Computed values

silver ditungstate (P-1), mobile electrons / HSE06 + spin-orbit coupling / maximum power factor per unit relaxation time (PF/τ) at 300 K 17 ×10¹⁰ W/(m K² s) / maximum power factor per unit relaxation time (PF/τ) at 600 K 32 ×10¹⁰ W/(m K² s) / maximum power factor per unit relaxation time (PF/τ) at 900 K 39 ×10¹⁰ W/(m K² s)
Bi4SiSe7 (P-3m1), electrons / r²SCAN + spin-orbit coupling (remark: The undoped crystal's own electrons and holes change the coefficient by 10 μV/K or more up to 10¹⁸ per cm³ at 300 K, up to 10¹⁹ at 600 K and up to 10²⁰ at 900 K, and the second set's often at heavier doping and lower temperature too. Those values hang on the gap, and on giving electrons and holes the same relaxation time. r2SCAN usually makes a gap too narrow. HSE06 gives these bands a gap of 0.22 eV) / S at carrier concentration 1e+18 cm⁻³ and T = 600 K -88 μV/K / S at carrier concentration 1e+19 cm⁻³ and T = 600 K -111 μV/K / S at carrier concentration 1e+20 cm⁻³ and T = 600 K -91 μV/K
F-43m SiC(111)A on Fm-3m Be2C(111), fit 2 / r²SCAN+rVV10 / interface separation energy 4.16 J/m^2 / shortest interatomic distance across the interface 1.80 Å / interface dipole barrier 0.900 eV
Y2AuSn3 (Fmmm) / r2SCAN / average Bader charge of Y 1.63 e / average Bader charge of Au -1.26 e / average Bader charge of Sn -0.66 e
chalcopyrite AgGaSe2 (I-42d), (110) surface / r2SCAN / valence band maximum below the vacuum level 5.93 eV
AuAg2Sn (I-4m2), (1 0 0) face, slab thickness = 8.6 Å / LDA / work function Φ 4.67 eV
In6P2AsSb3 (Pmm2), neutral In vacancy (V_In) (site 1 of 6), 24-atom simulation cell, with respect to the elemental phases / LDA (remark: doubtful: it includes the strain energy of another functional's geometry) / formation energy 4.07 eV
Cu2HgSnTeS3 (Cm) / r2SCAN / rigidity modulus 22.8 GPa / Young's modulus E 61.0 GPa / Poisson's ratio (μ) 0.34 / density ρ 5.95 g/cc / K 63.3 GPa / Ranganathan–Ostoja-Starzewski anisotropy index 0.85
Y2Zn3Si (Pmc21) / r2SCAN / bulk elastic modulus 83 GPa
LaPS4 (I41/acd) / r²SCAN+rVV10 / rigidity modulus 18.7 GPa / Young's modulus E 48.5 GPa / Poisson's ratio (μ) 0.30 / density ρ 3.35 g/cc / K 39.1 GPa / Ranganathan–Ostoja-Starzewski anisotropy index 0.16
WPd5Cu4 (P4/mmm) / r2SCAN / bulk elastic modulus 190 GPa
C22H32F12N8P2Pd (P-1) / r²SCAN+rVV10 / formation enthalpy -0.61 eV per atom
ZrCrAl4 (Pmma) / r2SCAN / bulk resistivity times mean free path along the axis where the product is largest 56.7 ×10⁻¹⁶ Ω m²
BiSbTe3 (R3m), mobile electrons / r²SCAN + spin-orbit coupling (remark: The undoped crystal's own electrons and holes change the coefficient by 10 μV/K or more up to 10¹⁹ per cm³ at 300 K, up to 10¹⁹ at 600 K and up to 10²⁰ at 900 K, and the second set's often at heavier doping and lower temperature too. Those values, of which some even have their sign reversed, hang on the gap, and on giving electrons and holes the same relaxation time. r2SCAN usually makes a gap too narrow. HSE06 gives these bands a gap of 0.06 eV) / S at carrier concentration 1e+18 cm⁻³ and T = 600 K 19 μV/K / S at carrier concentration 1e+19 cm⁻³ and T = 600 K -28 μV/K / S at carrier concentration 1e+20 cm⁻³ and T = 600 K -97 μV/K / S at carrier concentration 1e+21 cm⁻³ and T = 600 K -60 μV/K
TiIrPdAl (I-4m2) / r2SCAN / Re(ε) at 633 nm 8.8 / imaginary part of the relative permittivity at 633 nm 22
Sr2Au6Ge3 (P-62m) / r2SCAN / elastic constant C11 122 GPa / elastic constant C12 71.8 GPa / elastic constant C13 43.5 GPa / elastic constant C33 110 GPa
AlGa (P-6m2) / HSE06 / electronic density of states near the Fermi level (within about 0.2 eV) 0.336 states/eV per atom
Zr4BiSbP2 (P-6m2) / r2SCAN / elastic constant C11 180 GPa / elastic constant C12 72.5 GPa / elastic constant C13 87.6 GPa / elastic constant C33 198 GPa / elastic constant C44 106 GPa
Au3Ga (Imm2) / r2SCAN / occupation n_5d per Au atom 9.7 / gold 5d band centre (filled states only, Fermi level at zero) -4.65 eV / occupation n_4s per Ga atom 1.3 / gallium 4s band centre (filled states only, Fermi level at zero) -7.13 eV / occupation n_4p per Ga atom 2.4 / gallium 4p band centre (filled states only, Fermi level at zero) -4.51 eV
tetragonal ZrGeO4(001) with an orthorhombic TiSi(210) overlayer / r²SCAN+rVV10 with HSE06 band edges (remark: this method failed a lab check: a barrier's change between two metals on one substrate) / Schottky barrier to the conduction band 1.19 eV / Schottky barrier to the valence band 4.63 eV
Mg3ZnSe4 (P-43m) / HSE06 / formation enthalpy -1.27 eV per atom
AgSi3As5 (P21/c) / r²SCAN+rVV10 / formation energy with respect to competing phases 55 meV/atom / energy of cohesion 3.70 eV per atom / electronic density of states at the Fermi level N(E_F) 0.08 per eV per atom
Pt2B (P63/mmc), neutral Pt vacancy (V_Pt), Pt-rich / r2SCAN (remark: Another defect let the crystal relax to a form that is 26 meV per atom lower, so the crystal is unstable at 0 K, and these numbers are for the undistorted form) / unrelaxed defect formation energy 1.55 eV / change in total magnetization 0.0 Bohr magnetons
Rb2CoH5 (P4/mmm) / r2SCAN / energy above the convex hull 65 meV/atom / energy of cohesion 2.41 eV per atom / density ρ 3.02 g/cc
shandite-type Ni3Sn2S2 / r2SCAN / average phonon frequency of the Ni atoms 157 cm^-1 / average phonon frequency of the Sn atoms 98 cm^-1 / average phonon frequency of the S atoms 288 cm^-1
La2Pt4Zn3Ga (P-4m2) / r2SCAN / ε_2 at 0.5 eV excluding the intraband (Drude) term 91 / ε_2 at 0.75 eV excluding the intraband (Drude) term 65 / ε_2 at 1 eV excluding the intraband (Drude) term 47 / ε_2 at 1.25 eV excluding the intraband (Drude) term 27 / ε_2 at 1.5 eV excluding the intraband (Drude) term 17 / ε_2 at 2 eV excluding the intraband (Drude) term 12
Y3Mg3Pd2Pt (P-62m) / r2SCAN / bulk elastic modulus 80 GPa
glassy Si0.2As0.13Se0.67 / r²SCAN with HSE06's shift (remark: a learned potential made the glass; this method failed a lab check: Tauc gap, between like materials) / computed E_Tauc 2.035 eV
TaRu4 (I4/m) / MACE-MPA-0 (machine-learned potential) / V/N 14.7 Å³/atom
Zn7FeTa16N32 (P1), (0 1 0) face / r2SCAN / γ_surf 1.48 J/m^2
HfTi2Ga2 (P4/mbm), Hg substituting for Ga, 25% Hg / PBEsol / electronic density of states near the Fermi level (within about 0.4 eV) 1.045 states/eV per atom
ZrO2 (P3121) / WC (remark: doubtful) / m_h* (harmonic average over directions) 1.986 m_e